Calculated properties

| Formula | Symmetry | Functional | Result |
|---|---|---|---|
| Mg3ZnSe2S2 | Cmmm, orthorhombic | PET-OMAD-S (machine-learned potential) | conventional cell volume 295.8 Å³; number of atoms in the cell 16; volume per atom 18.49 Å³ |
| Au5Ag4Sn | P3m1 | GGA-PBEsol | unit cell volume 196.4 Å³; number of formula units Z 1 |
| tetragonal strontium hafnate | - | MACE-MPA-0+D3(BJ) (machine-learned potential) | volume of the conventional unit cell 274.0 Å³; number of atoms in the cell 20 |
| Zr3Al3Si2 | P-62m, hexagonal | r²SCAN | cell volume 142.1 Å³; number of formula units Z 1; volume per atom 17.76 Å³ |
| RbMnF5 | P4/m, tetragonal | r2SCAN+U | unit-cell volume (7 atoms) 114.2 Å³ |
| V2OF5 | P1 | HSE | cell volume (Z = 1) 107.3 Å³ |
| TiMoNiSi3 | Amm2, orthorhombic | MACE-MPA-0 (machine-learned potential) | volume of the conventional unit cell 162.1 Å³; number of formula units Z 2; volume per atom 13.51 Å³ |
| tantalum disilicide | Cmcm, orthorhombic | r²SCAN | unit cell volume (12 atoms) 179.1 Å³ |